First-principles data

- CaIrF$_{6}$ (R-3): r2SCAN meta-GGA E$_{hull}$ 0.0 meV/atom, crystal binding energy relative to isolated atoms 4.45 eV per atom, ρ 4.81 g/cm³, formation enthalpy with spin-orbit coupling -2.675 eV per atom, E$_{coh}$ with spin-orbit coupling 4.39 eV per atom
- CsPaO$_{3}$ (Pm-3m): r2SCAN meta-GGA E$_{hull}$ 5 meV/atom, crystal binding energy relative to isolated atoms 6.41 eV per atom, ρ 7.87 g/cm³, formation enthalpy with spin-orbit coupling -3.317 eV per atom
- GdYS2F2 (P4mm): r2SCAN meta-GGA E$_{hull}$ 2 meV/atom, crystal binding energy relative to isolated atoms 5.96 eV per atom, ρ 5.83 g/cm³
- CsCuMnSe$_{2}$ (Cmme): r²SCAN+rVV10 E$_{hull}$ 24 meV/atom, crystal binding energy relative to isolated atoms 3.69 eV per atom, ρ 5.10 g/cm³
- Ga$_{2}$PbAt$_{6}$ (R3): r²SCAN+rVV10 E$_{hull}$ 0.0 meV/atom, ρ 6.91 g/cm³, formation enthalpy with spin-orbit coupling -0.328 eV per atom
- AgC$_{2}$N$_{3}$ (P3$_{1}$21): r²SCAN+rVV10 E$_{hull}$ 411 meV/atom, crystal binding energy relative to isolated atoms 5.11 eV per atom, ρ 3.60 g/cm³
- Ac$_{3}$AlVS$_{7}$ (P6$_{3}$): r2SCAN meta-GGA E$_{hull}$ 0.0 meV/atom, crystal binding energy relative to isolated atoms 5.43 eV per atom, ρ 5.53 g/cm³, formation enthalpy with spin-orbit coupling -2.136 eV per atom
- CaBeSbH (P3m1): r2SCAN meta-GGA E$_{hull}$ 0.0 meV/atom, crystal binding energy relative to isolated atoms 3.37 eV per atom, ρ 4.12 g/cm³, formation enthalpy with spin-orbit coupling -0.674 eV per atom
- LiAg$_{2}$VS$_{4}$ (I-42m): r2SCAN meta-GGA E$_{hull}$ 7 meV/atom, crystal binding energy relative to isolated atoms 3.72 eV per atom, ρ 3.84 g/cm³
- Na4Si2Te5 (P-1): r²SCAN+rVV10 E$_{hull}$ 0.0 meV/atom, crystal binding energy relative to isolated atoms 3.16 eV per atom, ρ 3.97 g/cm³, formation enthalpy with spin-orbit coupling -0.724 eV per atom [observed: Na4Si2Te5 (monoclinic): density 3.885 g/cm³ (X-ray density)]
- RuAsSe (P21/c): r2SCAN meta-GGA E$_{hull}$ 60 meV/atom, crystal binding energy relative to isolated atoms 4.38 eV per atom, ρ 7.99 g/cm³ [observed: density 8.11 g/cm³ (arsenopyrite type, 298 K, X-ray density)]
- LiCuVO4 (Imma): r2SCAN meta-GGA E$_{hull}$ 5 meV/atom, crystal binding energy relative to isolated atoms 5.10 eV per atom, ρ 4.34 g/cm³
- SrP2TeO8 (P21/c): r2SCAN meta-GGA E$_{hull}$ 0.0 meV/atom, crystal binding energy relative to isolated atoms 5.14 eV per atom, ρ 4.23 g/cm³, formation enthalpy with spin-orbit coupling -2.340 eV per atom
- RbKAgI$_{3}$ (P2$_{1}$/m): r²SCAN+rVV10 E$_{hull}$ 26 meV/atom, crystal binding energy relative to isolated atoms 2.76 eV per atom, ρ 4.09 g/cm³, formation enthalpy with spin-orbit coupling -1.195 eV per atom
- Rb2Cu3F8 (C2/m): r²SCAN+U E$_{hull}$ 66 meV/atom, ρ 4.02 g/cm³